Simulation summary

crystal & space group & method & paramagnet's gap by DMFT [eV] & mass enhancement by DMFT & electronic heat capacity coefficient γ by DMFT, per formula unit [mJ/(mol K²)] & largest instantaneous local moment along one axis by DMFT [μB] & paramagnet's largest lasting local moment along one axis by DMFT [μB] \\
\hline
Ti$_2$NbC$_3$ & Immm, no. 71 & PBEsol+DMFT at 600 K with a fixed double counting, paramagnetic & 0.0 & 1.07 & 4.4 & 1.64 & 0.02 \\